First-principles data

According to DFT-r2SCAN, V4Co4Si3Ge (P-43m) has a volume of the conventional unit cell of 157.7 Å³, a number of atoms in the cell of 12 and a volume per atom of 13.14 Å³. According to DFT-PBEsol, Nb1 Rh12 Ta3 (Im-3m) has a volume of the conventional unit cell of 455.1 Å³ and a number of atoms in the cell of 32.